DFT results

Holes in Na2Cd(SO4)2 (space group C2/c) was studied in r2SCAN + spin-orbit coupling, where its Seebeck coefficient at 300 K (doping 1e+18 per cm³) equals 696 μV/K, its Seebeck coefficient at 300 K (doping 1e+19 per cm³) equals 498 μV/K, its Seebeck coefficient at 300 K (doping 1e+20 per cm³) equals 301 μV/K and its Seebeck coefficient at 300 K (doping 1e+21 per cm³) equals 119 μV/K.

Within r2SCAN + spin-orbit coupling, holes in Zn₂(HPO₃)₂·5H₂O (space group P-1) (remark: The holes are so heavy that they may hop rather than move in bands, which the calculation assumes) is found to have a Seebeck coefficient at 300 K (doping 1e+18 per cm³) of 724 μV/K, a Seebeck coefficient at 300 K (doping 1e+19 per cm³) of 525 μV/K, a Seebeck coefficient at 300 K (doping 1e+20 per cm³) of 328 μV/K and a Seebeck coefficient at 300 K (doping 1e+21 per cm³) of 137 μV/K.

Holes in BaVO3Cl (space group Pnma) was studied in HSE06 + spin-orbit coupling, where its Seebeck coefficient at 300 K (doping 1e+18 per cm³) equals 721 μV/K, its Seebeck coefficient at 300 K (doping 1e+19 per cm³) equals 522 μV/K, its Seebeck coefficient at 300 K (doping 1e+20 per cm³) equals 323 μV/K and its Seebeck coefficient at 300 K (doping 1e+21 per cm³) equals 121 μV/K.

Holes in Ca2Nb2O7 (space group Fd-3m) was studied in HSE06 + spin-orbit coupling, where its Seebeck coefficient at 300 K (doping 1e+18 per cm³) equals 691 μV/K, its Seebeck coefficient at 300 K (doping 1e+19 per cm³) equals 493 μV/K, its Seebeck coefficient at 300 K (doping 1e+20 per cm³) equals 299 μV/K and its Seebeck coefficient at 300 K (doping 1e+21 per cm³) equals 129 μV/K.

Holes in NaSCN (space group Pnma) was studied in r2SCAN + spin-orbit coupling, where its Seebeck coefficient at 300 K (doping 1e+18 per cm³) equals 660 μV/K, its Seebeck coefficient at 300 K (doping 1e+19 per cm³) equals 462 μV/K, its Seebeck coefficient at 300 K (doping 1e+20 per cm³) equals 266 μV/K and its Seebeck coefficient at 300 K (doping 1e+21 per cm³) equals 85 μV/K.

Holes in AlCuBr₄ (space group P-42c) was studied in r2SCAN + spin-orbit coupling (remark: The holes are so heavy that they may hop rather than move in bands, which the calculation assumes), where its Seebeck coefficient at 300 K (doping 1e+18 per cm³) equals 673 μV/K, its Seebeck coefficient at 300 K (doping 1e+19 per cm³) equals 476 μV/K, its Seebeck coefficient at 300 K (doping 1e+20 per cm³) equals 285 μV/K and its Seebeck coefficient at 300 K (doping 1e+21 per cm³) equals 138 μV/K.

Conduction-band electrons in InMg₂BiO₆ (space group R3) was studied in HSE06 + spin-orbit coupling, where its Seebeck coefficient at 300 K (doping 1e+18 per cm³) equals -359 μV/K, its Seebeck coefficient at 300 K (doping 1e+19 per cm³) equals -174 μV/K and its Seebeck coefficient at 300 K (doping 1e+20 per cm³) equals -51 μV/K.

Holes in Sn₂BaO₃ (space group C2/c) was studied in HSE06 + spin-orbit coupling, where its Seebeck coefficient at 300 K (doping 1e+18 per cm³) equals 544 μV/K, its Seebeck coefficient at 300 K (doping 1e+19 per cm³) equals 346 μV/K, its Seebeck coefficient at 300 K (doping 1e+20 per cm³) equals 155 μV/K and its Seebeck coefficient at 300 K (doping 1e+21 per cm³) equals 32 μV/K.

Holes in KNaGeO3 (space group Pna21) was studied in r2SCAN + spin-orbit coupling (remark: The holes are so heavy that they may hop rather than move in bands, which the calculation assumes), where its Seebeck coefficient at 300 K (doping 1e+18 per cm³) equals 774 μV/K, its Seebeck coefficient at 300 K (doping 1e+19 per cm³) equals 576 μV/K, its Seebeck coefficient at 300 K (doping 1e+20 per cm³) equals 378 μV/K and its Seebeck coefficient at 300 K (doping 1e+21 per cm³) equals 179 μV/K.

Within HSE06 + spin-orbit coupling, electrons in K2Pt(CN)6 (space group P-31m) (remark: The electrons are so heavy that they may hop rather than move in bands, which the calculation assumes) is found to have a Seebeck coefficient at 300 K (doping 1e+18 per cm³) of -758 μV/K, a Seebeck coefficient at 300 K (doping 1e+19 per cm³) of -559 μV/K, a Seebeck coefficient at 300 K (doping 1e+20 per cm³) of -361 μV/K and a Seebeck coefficient at 300 K (doping 1e+21 per cm³) of -162 μV/K.

Holes in TiZrCa₂Si₂O₁₀ (space group P-1) was studied in HSE06 + spin-orbit coupling, where its Seebeck coefficient at 300 K (doping 1e+18 per cm³) equals 683 μV/K, its Seebeck coefficient at 300 K (doping 1e+19 per cm³) equals 485 μV/K, its Seebeck coefficient at 300 K (doping 1e+20 per cm³) equals 290 μV/K and its Seebeck coefficient at 300 K (doping 1e+21 per cm³) equals 124 μV/K.

Conduction-band electrons in Bi₃LuO₆ (space group R-3) was studied in HSE06 + spin-orbit coupling, where its Seebeck coefficient at 300 K (doping 1e+18 per cm³) equals -616 μV/K, its Seebeck coefficient at 300 K (doping 1e+19 per cm³) equals -418 μV/K, its Seebeck coefficient at 300 K (doping 1e+20 per cm³) equals -227 μV/K and its Seebeck coefficient at 300 K (doping 1e+21 per cm³) equals -71 μV/K.

Conduction-band electrons in Y₃LaO₆ (space group C2) was studied in HSE06 + spin-orbit coupling, where its Seebeck coefficient at 300 K (doping 1e+18 per cm³) equals -419 μV/K, its Seebeck coefficient at 300 K (doping 1e+19 per cm³) equals -228 μV/K, its Seebeck coefficient at 300 K (doping 1e+20 per cm³) equals -77 μV/K and its Seebeck coefficient at 300 K (doping 1e+21 per cm³) equals -10 μV/K.

Within HSE06 + spin-orbit coupling, conduction-band electrons in rocksalt YP (space group Fm-3m) is found to have a Seebeck coefficient at 300 K (doping 1e+18 per cm³) of -9 μV/K, a Seebeck coefficient at 300 K (doping 1e+19 per cm³) of -10 μV/K, a Seebeck coefficient at 300 K (doping 1e+20 per cm³) of -14 μV/K and a Seebeck coefficient at 300 K (doping 1e+21 per cm³) of -17 μV/K.

Within HSE06 + spin-orbit coupling, conduction-band electrons in VCu₃SeS₃ (space group R3m) is found to have a Seebeck coefficient at 300 K (doping 1e+18 per cm³) of -677 μV/K, a Seebeck coefficient at 300 K (doping 1e+19 per cm³) of -479 μV/K, a Seebeck coefficient at 300 K (doping 1e+20 per cm³) of -286 μV/K and a Seebeck coefficient at 300 K (doping 1e+21 per cm³) of -122 μV/K.

Conduction-band electrons in Cu₄CaP₂ (space group P4₂/mnm) was studied in r2SCAN + spin-orbit coupling (remark: The undoped crystal's own electrons and holes change the coefficient by 10 μV/K or more up to 10²¹ per cm³ at 300 K, up to 10²¹ at 600 K and up to 10²¹ at 900 K, and the second set's often at heavier doping and lower temperature too. Those values hang on the overlap, and on giving electrons and holes the same relaxation time. r2SCAN can close a real gap), where its Seebeck coefficient at 300 K (doping 1e+18 per cm³) equals -5 μV/K, its Seebeck coefficient at 300 K (doping 1e+19 per cm³) equals -5 μV/K, its Seebeck coefficient at 300 K (doping 1e+20 per cm³) equals -4 μV/K and its Seebeck coefficient at 300 K (doping 1e+21 per cm³) equals -4 μV/K.

Conduction-band electrons in MnP-type RhSi was studied in r2SCAN + spin-orbit coupling (remark: The undoped crystal's own electrons and holes change the coefficient by 10 μV/K or more up to 10²¹ per cm³ at 300 K, up to 10²¹ at 600 K and up to 10²¹ at 900 K, and the second set's often at heavier doping and lower temperature too. Those values hang on the overlap, and on giving electrons and holes the same relaxation time. HSE06 gives these bands no gap), where its Seebeck coefficient at 300 K (doping 1e+18 per cm³) equals -16 μV/K, its Seebeck coefficient at 300 K (doping 1e+19 per cm³) equals -16 μV/K, its Seebeck coefficient at 300 K (doping 1e+20 per cm³) equals -15 μV/K and its Seebeck coefficient at 300 K (doping 1e+21 per cm³) equals -10 μV/K.

Conduction-band electrons in thenardite-type Ag₂SO₄ was studied in r2SCAN + spin-orbit coupling, where its Seebeck coefficient at 300 K (doping 1e+18 per cm³) equals -398 μV/K, its Seebeck coefficient at 300 K (doping 1e+19 per cm³) equals -208 μV/K and its Seebeck coefficient at 300 K (doping 1e+20 per cm³) equals -66 μV/K.

Within HSE06 + spin-orbit coupling, holes in La2Pt2O7 (space group Fd-3m) (remark: The holes are so heavy that they may hop rather than move in bands, which the calculation assumes) is found to have a Seebeck coefficient at 300 K (doping 1e+18 per cm³) of 799 μV/K, a Seebeck coefficient at 300 K (doping 1e+19 per cm³) of 600 μV/K, a Seebeck coefficient at 300 K (doping 1e+20 per cm³) of 402 μV/K and a Seebeck coefficient at 300 K (doping 1e+21 per cm³) of 207 μV/K.

Within r2SCAN + spin-orbit coupling, holes in TlDyS2 (space group R-3m) is found to have a Seebeck coefficient at 300 K (doping 1e+18 per cm³) of 374 μV/K, a Seebeck coefficient at 300 K (doping 1e+19 per cm³) of 187 μV/K and a Seebeck coefficient at 300 K (doping 1e+20 per cm³) of 57 μV/K.

Within HSE06 + spin-orbit coupling, holes in La₂O₆S (space group C2/c) is found to have a Seebeck coefficient at 300 K (doping 1e+18 per cm³) of 772 μV/K, a Seebeck coefficient at 300 K (doping 1e+19 per cm³) of 573 μV/K, a Seebeck coefficient at 300 K (doping 1e+20 per cm³) of 375 μV/K and a Seebeck coefficient at 300 K (doping 1e+21 per cm³) of 179 μV/K.

Within HSE06 + spin-orbit coupling, electrons in rock-salt YBi (space group Fm-3m) is found to have a Seebeck coefficient at 300 K (doping 1e+18 per cm³) of -7 μV/K, a Seebeck coefficient at 300 K (doping 1e+19 per cm³) of -7 μV/K, a Seebeck coefficient at 300 K (doping 1e+20 per cm³) of -7 μV/K and a Seebeck coefficient at 300 K (doping 1e+21 per cm³) of -8 μV/K.

Within r2SCAN + spin-orbit coupling, holes in Ag2Hf(BO3)2 (space group C2/m) is found to have a Seebeck coefficient at 300 K (doping 1e+18 per cm³) of 667 μV/K, a Seebeck coefficient at 300 K (doping 1e+19 per cm³) of 469 μV/K, a Seebeck coefficient at 300 K (doping 1e+20 per cm³) of 274 μV/K and a Seebeck coefficient at 300 K (doping 1e+21 per cm³) of 105 μV/K.

Conduction-band electrons in ZnAgAsO₄ (space group I-4) was studied in HSE06 + spin-orbit coupling, where its Seebeck coefficient at 300 K (doping 1e+18 per cm³) equals -366 μV/K, its Seebeck coefficient at 300 K (doping 1e+19 per cm³) equals -179 μV/K and its Seebeck coefficient at 300 K (doping 1e+20 per cm³) equals -52 μV/K.